DFT results

* HfZrSn2Se4Te4 (C2/m): HSE06+D3(BJ) volume of the unit cell 629.3 Å³, number of formula units Z 2
* TiGeO₄ (#119): r²SCAN unit-cell volume (12 atoms) 132.4 Å³
* RhVS₃ (#11): r2SCAN+rVV10 volume of the unit cell (10 atoms) 169.2 Å³
* LaRh (#11): MACE-MPA-0 (machine-learned potential) volume of the conventional unit cell 96.14 Å³, number of formula units Z 2
* GeSnC (Fdd2): GGA-PBEsol unit-cell volume 438.3 Å³, number of atoms in the cell 24
* fct FePt: EAM (force field) unit-cell volume (Z = 1) 25.69 Å³, volume per atom 12.84 Å³
* MoCo₃ (#221): EAM (force field) conventional cell volume 49.29 Å³, number of formula units Z 1
* LaIn₃ (#221): GGA-PBEsol unit cell volume (4 atoms) 104.1 Å³
* C₁₉H₁₇Cl₂PPd (#2): r2SCAN+rVV10 cell volume (Z = 2) 876.8 Å³
* Ag₂ZnGeS₂Se₂ (#42): GGA-PBEsol unit cell volume 719.7 Å³, number of atoms in the cell 32
* zinc-blende InAs (F-43m): r²SCAN volume of the conventional unit cell 227.9 Å³, number of formula units Z 4
* LaPdGeP (P4/nmm): r²SCAN unit cell volume (8 atoms) 172.0 Å³
* LaCuOSe (#129): PBE+D3 unit cell volume (8 atoms) 140.7 Å³
* Rb₂Na₂SeTe (#99): LDA unit-cell volume 189.5 Å³, number of formula units Z 1
* Ba₃SrTa₂O₉ (#164): SevenNet-l3i5 (machine-learned potential) cell volume V (15 atoms) 241.7 Å³, volume per atom 16.11 Å³
* SnVO(PO₄) (#2): r2SCAN+U cell volume V (16 atoms) 202.6 Å³
* RbEuP4O12 (P21/c): r²SCAN conventional cell volume 990.0 Å³, number of formula units Z 4
* Ti3GaB4 (Pmmm): r²SCAN volume of the unit cell (Z = 1) 81.31 Å³
* CaH₂ (#225): r²SCAN unit-cell volume (12 atoms) 158.6 Å³
* LiCu2VS3Se (Cm): GGA-PBEsol volume of the unit cell (Z = 2) 339.9 Å³
* Hf₄AgZnAl₂Ga₄ (#2): GGA-PBEsol cell volume V (Z = 1) 200.4 Å³, volume per atom 16.70 Å³
* Y₆O₅F₈ (#18): r²SCAN volume of the unit cell (Z = 4) 994.1 Å³
* Ti₃TaNb₂C₆ (#10): r²SCAN cell volume (12 atoms) 128.6 Å³
* diamond-cubic Ge: r²SCAN volume of the unit cell 183.2 Å³, number of atoms in the cell 8